Q: What does DFT (r2SCAN) give for Ti3Nb deposited on amorphous HfO2 (remark: a learned potential made the glass; this method failed a lab check: effective work function on HfO₂)?
A: The eWF is 3.62 eV.

Q: What does DFT (r2SCAN) give for NbRbCsF6 in P-31c?
A: The energy offset ΔE to the next same-spin valence band is 0.00 eV.

Task: estimate the r2SCAN+rVV10 result for Sr6Te3Se2S in C2/m.
Answer: second-order elastic constant C44 41.4 GPa, second-order elastic constant C55 23.2 GPa, second-order elastic constant C66 21.6 GPa, second-order elastic constant C15 9.4 GPa, second-order elastic constant C25 -5.1 GPa and second-order elastic constant C35 -4.4 GPa

Task: estimate the r2SCAN+rVV10 result for C8H8FNO in Cc.
Answer: C 2p electron count per atom (filled states) 2.7, barycentre of the filled part of the C 2p band referenced to the valence band edge E_v -5.22 eV, H 1s electron count per atom (filled states) 0.6, barycentre of the filled part of the H 1s band referenced to the valence band edge E_v -6.01 eV, O 2p electron count per atom (filled states) 4.7 and barycentre of the filled part of the O 2p band referenced to the valence band edge E_v -3.39 eV

Q: What does DFT (r2SCAN) give for ZnAu2NiSc4 in R-3m?
A: The CIE L* is 69, the color coordinate a* is 2, the CIELAB b* is 2 and the metric chroma C*_ab is 3.

Task: estimate the r2SCAN+U result for Ba2NiFe10Sn2O22 in P-3m1.
Answer: energy above the hull (EAH) 0.0 meV per atom, density 5.63 g/cc and ΔE_f with SOC -1.916 eV/atom

Q: What does DFT (r2SCAN) give for Rh5Ga4Al in P4/mmm?
A: The C_abs/V of a small sphere in water (400–700 nm) is 15 μm²/μm³ and the C_abs/V of a small sphere in water (700–1350 nm) is 7.5 μm²/μm³.

Q: What does DFT (r2SCAN) give for a Nb2YO6(101) slab in Pnma?
A: The surface energy per unit area is 1.21 J m-2.